Calculated properties

compound, space group, functional, remark, result
ScCuSe2, P-421m, optB88-vdW, -, unit cell volume (8 atoms) 163.3 Å³; volume per atom 20.41 Å³
Ag₂CaSnS₄ (silver calcium tin sulfide), I4̄2m, SevenNet-0+D3(BJ) (machine-learned potential), doubtful: it relaxed to a cell whose proportions differ from the given one's by over 8%, unit cell volume (16 atoms) 395.4 Å³
PdBF₅, Imm2, r2SCAN, -, unit cell volume (Z = 4) 375.2 Å³; volume per atom 13.40 Å³
HfSnS₃Te, P3m1, LDA, -, unit cell volume 139.9 Å³; number of formula units Z 1; volume per atom 23.31 Å³
KRhO2, P63/mmc, r2SCAN, -, unit cell volume 100.5 Å³; number of formula units Z 2
Zr₄O₂N₃, R3̄m, r2SCAN, -, unit cell volume (hexagonal axes) 323.5 Å³; number of formula units Z 3; volume per atom 11.98 Å³
ScGaO₃ (scandium gallium oxide), R3c, r2SCAN, -, "unit cell volume (hexagonal axes, Z = 6) 318.0 Å³"
BaZrO₃ (barium zirconate), I4/mcm, PBEsol, -, unit cell volume 292.8 Å³; number of atoms in the cell 20; volume per atom 14.64 Å³
BaMgAu₄Ga₂ intermetallic, R3̄m, r2SCAN, -, unit cell volume (hexagonal axes) 511.4 Å³; number of formula units Z 3
WMoN2, P3m1, PET-OMat-S (machine-learned potential), -, unit cell volume 47.45 Å³; number of atoms in the cell 4
Na₂B₅C₂N₃, C222₁, r²SCANh, -, unit cell volume (48 atoms) 520.8 Å³
Na₂CoTeO₆, R3, r²SCAN+U, -, unit cell volume (hexagonal axes) 353.4 Å³; number of atoms in the cell 30